* monolayer PbI2 on Al(110): r²SCAN+rVV10 with HSE06 band edges (remark: this method failed a lab check: a barrier's change between two contacts, against spectra) φ_Bp 2.729 eV
* SnSi3 (Cmcm, no. 63), -2.25% (100) biaxial strain: PBEsol DOS near E_F (about ±0.2 eV) 0.215 states/eV per atom, ⟨σ_∥⟩ (tension positive) -2.411 GPa
* WPd5Au4 (P4/mmm, no. 123): r2SCAN distance between the nearest tungsten and palladium atoms 2.73 Å, shortest Au–Au bond length 2.81 Å, shortest Pd–Pd bond length 2.81 Å
* Eu5Cr2O12 (C2/m, no. 12): r2SCAN distance between the nearest chromium and oxygen atoms 1.83 Å, distance between the nearest europium and oxygen atoms 2.31 Å
* Gd3ScO (Pm-3m, no. 221), +1.2% (001) biaxial strain: PBEsol (remark: not the ground state) net magnetization 4.33 μB/atom
* K3Pb2Cl8 (P-1, no. 2): r²SCAN+rVV10 DOS-weighted average of E − E_VBM over occupied Cl 3p states -1.84 eV
* C9H20Br5N (I-4, no. 82): r²SCAN+rVV10 shifted to the HSE06 gap refractive index at 589 nm (E ⊥ c) 1.82, index of refraction for c-polarized light (589 nm) 1.86
* ferroelectric (NH4)2SO4: r²SCAN+rVV10 enthalpy of formation -0.92 eV/atom [experiment: (NH4)2SO4 (Pnma): formation enthalpy -1179.3 kJ/mol (298 K)]